DFT results

- fcc Ag(110) deposited on monoclinic TiS3(001): r2SCAN+rVV10 (remark: this method failed a lab check: work of separation) separation work 0.871 J/m²
- Fm-3m SrF2(110) on I41/a BaMoO4(001): r2SCAN+rVV10 separation work 0.667 J/m², closest atomic contact across the interface 2.48 Å, interfacial dipole energy -0.900 eV
- P-4m2 InGaP2(100) [zincblende (110)] on R-3m LaCuO2(01-12), fit 2: r2SCAN+rVV10 separation work 0.695 J/m², closest atomic contact across the interface 2.17 Å, interfacial dipole energy 1.07 eV
- Fm-3m PbSe(111) on P-3m1 CaMg2As2(0001): r2SCAN+rVV10 separation work 0.77 J/m², closest atomic contact across the interface 2.67 Å, interfacial dipole energy 0.04 eV
- fcc Cu(111) deposited on hexagonal Nb2AlC(0001): r2SCAN+rVV10 separation work 4.35 J/m², closest atomic contact across the interface 2.48 Å, contact potential difference V_CPD 0.00583 eV
- orthorhombic Co2Si(100) deposited on hcp Lu(0001), fit 2: r2SCAN+rVV10 separation work 4.66 J/m², closest atomic contact across the interface 2.31 Å, contact potential difference V_CPD 0.460 eV
- SnSe(100) [Pnma] deposited on orthorhombic CuSbS2(001): r2SCAN+rVV10 separation work 0.440 J/m², closest atomic contact across the interface 2.52 Å, interfacial dipole energy -0.405 eV
- TiN(001)/MoN(10−10): r2SCAN+rVV10 ideal work of separation (W_sep) 2.63 J/m², work of adhesion (lesser of the work of separation and twice the metal surface energy) 2.63 J/m², interfacial distance 2.07 Å
- P213 CoSi(110) on Fm-3m ScS(100): r2SCAN+rVV10 separation work 1.59 J/m², closest atomic contact across the interface 2.44 Å, contact potential difference V_CPD 2.23 eV
- cubic CsPbCl3(110) deposited on cubic RbHgF3(110): r2SCAN+rVV10 separation work 0.55 J/m², closest atomic contact across the interface 2.32 Å, interfacial dipole energy -0.19 eV
- cubic Y2Ti2O7(110) deposited on cubic GaAs(110): r2SCAN+rVV10 separation work 0.489 J/m², closest atomic contact across the interface 1.95 Å, interfacial dipole energy -1.62 eV
- Os(0001)/MoN(0001): r2SCAN+rVV10 ideal work of separation (W_sep) 3.71 J/m², work of adhesion (lesser of the work of separation and twice the metal surface energy) 3.71 J/m², angle of contact 89 deg, interfacial distance 1.30 Å
- cubic BaF2(111) deposited on cubic MgSe(100): r2SCAN+rVV10 separation work 0.785 J/m², closest atomic contact across the interface 1.94 Å, interfacial dipole energy -1.47 eV
- rhombohedral NdAlO3(0001) deposited on trigonal SrSb2O6(11-20): r2SCAN+rVV10 separation work 2.15 J/m², closest atomic contact across the interface 1.85 Å, interfacial dipole energy -0.35 eV
- orthorhombic MoO3(100) deposited on cubic Si(110), fit 4: r2SCAN+rVV10 separation work 1.50 J/m², closest atomic contact across the interface 1.63 Å, interfacial dipole energy 1.42 eV
- CsCl-type NdHg(110) deposited on orthorhombic BaCu2Se2(001): r2SCAN+rVV10 (remark: this method failed a lab check: work of separation) separation work 2.20 J/m²
- bcc Ra(110) deposited on tetragonal GeO2(100): r2SCAN+rVV10 (remark: this method failed a lab check: work of separation) separation work 2.24 J/m²
- I4/mmm La2O2Te(102) on P-3m1 La2O2Se(01-11): r2SCAN+rVV10 separation work 0.79 J/m², closest atomic contact across the interface 2.45 Å, interfacial dipole energy -0.14 eV
- tetragonal Sn(100) deposited on γ′-Cu3Al(100): r2SCAN+rVV10 separation work 1.79 J/m², closest atomic contact across the interface 2.62 Å, contact potential difference V_CPD -0.754 eV
- P42/mnm IrO2(100) on Immm V3B4(001): r2SCAN+rVV10 separation work 5.28 J/m², closest atomic contact across the interface 1.77 Å, contact potential difference V_CPD 1.94 eV
- cubic SrF2(110) deposited on cubic ScF3(110): r2SCAN+rVV10 separation work 1.33 J/m², closest atomic contact across the interface 2.11 Å, interfacial dipole energy -4.92 eV
- orthorhombic NiGe(001) deposited on loellingite FeAs2(010): r2SCAN+rVV10 (remark: this method failed a lab check: work of separation) separation work 2.41 J/m²
- Fm-3m Rb2SnCl6(110) on Pm-3m Ca3BiN(110): r2SCAN+rVV10 separation work 1.31 J/m², closest atomic contact across the interface 2.69 Å, interfacial dipole energy 2.73 eV
- monoclinic Ga2O3(100) deposited on tetragonal ScPO4(110): r2SCAN+rVV10 separation work 0.61 J/m², closest atomic contact across the interface 2.04 Å, interfacial dipole energy -0.15 eV
- trigonal Sb2Te(0001) deposited on hexagonal WS2(0001): r2SCAN+rVV10 (remark: this method failed a lab check: work of separation) separation work 0.28 J/m²
- Pm-3m HfRu(100) on C2/m NbAs2(20-1): r2SCAN+rVV10 separation work 3.67 J/m², closest atomic contact across the interface 2.63 Å, contact potential difference V_CPD -0.701 eV
- tetragonal BaTe3(001) deposited on tetragonal Bi2OS2(001): r2SCAN+rVV10 separation work 0.23 J/m², closest atomic contact across the interface 3.50 Å, interfacial dipole energy -0.19 eV
- P63mc AlN(10-10) on R-3c NaNO3(10-14): r2SCAN+rVV10 separation work 1.12 J/m², closest atomic contact across the interface 1.94 Å, interfacial dipole energy 1.15 eV
- Imm2 SrSi6N8(010) on Pbca HfO2(010): r2SCAN+rVV10 separation work 2.07 J/m², closest atomic contact across the interface 1.65 Å, interfacial dipole energy 0.63 eV
- hexagonal Zr(10-11) deposited on tetragonal Nb5Ge3(101): r2SCAN+rVV10 separation work 3.99 J/m², closest atomic contact across the interface 2.71 Å, contact potential difference V_CPD -0.0147 eV
- tetragonal Bi2O2Se(101) deposited on rhombohedral RbLuO2(0001): r2SCAN+rVV10 separation work 0.25 J/m², closest atomic contact across the interface 3.18 Å
- orthorhombic IrGe(011) deposited on orthorhombic BaSiO3(001): r2SCAN+rVV10 (remark: this method failed a lab check: work of separation) separation work 1.04 J/m²